Cd3Hg2Se2Te3 (Cm) was studied in PET-MAD-S 1.6 (machine-learned potential), where its enthalpy of formation equals -0.47 eV per atom.
Y6InBiCO (F-43m) was studied in DFT (PBEsol), where its enthalpy of formation equals -1.09 eV per atom.
TlAgS (P-6m2) was studied in MACE-MPA-0 (machine-learned potential), where its enthalpy of formation equals -0.21 eV per atom. Experiment gives TlAgS (phase not stated) a formation enthalpy of -72.9 kJ/mol (298 K, EMF).
Within RPA@r2SCAN, AlB2-type hafnium diboride is found to have an enthalpy of formation of -1.03 eV per atom. In experiments on it, the formation enthalpy is -336.6 kJ/mol (hexagonal, 298 K).
PdCu3 (Pmm2) was studied in DFT (PBEsol), where its enthalpy of formation equals -0.05 eV per atom.
KZrSnF7 (Pmna) was studied in r2SCAN meta-GGA, where its enthalpy of formation equals -3.42 eV per atom.
Cr4AgZnO8 (F-43m) was studied in r2SCAN meta-GGA, where its enthalpy of formation equals -2.01 eV per atom.
Within r2SCAN meta-GGA, LaNiOs (Imma) is found to have an enthalpy of formation of -0.20 eV per atom.
Within PET-OMAD-S (machine-learned potential), Sr4P3N (Cm) is found to have an enthalpy of formation of -0.81 eV per atom.
Within LAK, Cs2TlCl5 (I4mm) is found to have an enthalpy of formation of -1.67 eV per atom.
Ti2NiAl3 (P63/mmc) was studied in r2SCAN meta-GGA, where its enthalpy of formation equals -0.54 eV per atom.
Fr4RbBr4 (I4/m) was studied in r2SCAN+rVV10, where its enthalpy of formation equals -1.70 eV per atom.
Within r2SCAN meta-GGA, ScHf3Ge4 (Pm) is found to have an enthalpy of formation of -0.73 eV per atom.
Co2PdGeSi2 (P4/mmm) was studied in MACE-MPA-0 (machine-learned potential) (remark: doubtful: it relaxed to a cell whose proportions differ from the given one's by over 8%), where its enthalpy of formation equals -0.24 eV per atom.
La5Sb2NSe (P4/mmm) was studied in r2SCAN+rVV10, where its enthalpy of formation equals -1.47 eV per atom.
Li2InGaS4 (I-4) was studied in DFT (PBEsol), where its enthalpy of formation equals -1.00 eV per atom.
RbNbTeO6 (Imma) was studied in r2SCAN meta-GGA, where its enthalpy of formation equals -2.06 eV per atom.
Within SCAN, SnGeMo2O8 (Imm2) (remark: not the ground state; doubtful: it includes the strain energy of another functional's geometry) is found to have an enthalpy of formation of -1.95 eV per atom.
Within TPSS, Ag2AuSn (P3m1) is found to have an enthalpy of formation of 0.04 eV per atom.
CsAgO2 (Pmmm) was studied in SevenNet-l3i5+D3(BJ) (machine-learned potential), where its enthalpy of formation equals -0.61 eV per atom.
Within r2SCAN meta-GGA, VIr2Pd (Amm2) is found to have an enthalpy of formation of -0.38 eV per atom.
Within rVV10, CF2OS (P21/c) is found to have an enthalpy of formation of -1.14 eV per atom.
Within PBEsol+SOC, Na2RaSnSe4 (I-42m) (remark: doubtful: it includes the strain energy of another functional's geometry) is found to have an enthalpy of formation of -1.08 eV per atom.
Within r2SCAN meta-GGA, Pd7Pt4Ag (P-3m1) is found to have an enthalpy of formation of -0.03 eV per atom.
BaNbS4 (C2/c) was studied in r2SCAN+rVV10, where its enthalpy of formation equals -1.39 eV per atom.
Within MACE-MPA-0 (machine-learned potential), AuReO4 (I-4) (remark: doubtful: it relaxed to a cell whose proportions differ from the given one's by over 8%) is found to have an enthalpy of formation of -1.16 eV per atom.
Within r2SCAN meta-GGA, Tb4Rh7Sb6 (Im-3m) is found to have an enthalpy of formation of -0.96 eV per atom.
Fe2Ga2O5 (P-3m1) was studied in BEEF-vdW, where its enthalpy of formation equals -1.43 eV per atom.
Within DFT (PBEsol), Au8Sn (I4/mmm) is found to have an enthalpy of formation of -0.02 eV per atom.
Within r2SCAN+U+rVV10, Tl4VBr7 (C2/m) is found to have an enthalpy of formation of -0.95 eV per atom.
MoPtNi2 (I-4m2) was studied in DFT (PBEsol), where its enthalpy of formation equals -0.21 eV per atom.
Within r2SCAN meta-GGA, Sc2ZrGa4 (Immm) is found to have an enthalpy of formation of -0.64 eV per atom.